Calculations on PtSeTe on WSeS with r²SCAN+rVV10 with HSE06 band edges (remark: this method failed a lab check: barrier for holes) yield a band offset VBM(WSeS) − VBM(PtSeTe) of -0.987 eV.
Calculations on a bilayer with Mo0.25W0.75S2 on top of WSSe with r²SCAN+rVV10 with HSE06 band edges (remark: this method failed a lab check: barrier for holes) yield a band offset VBM(WSSe) − VBM(Mo0.25W0.75S2) of 0.703 eV.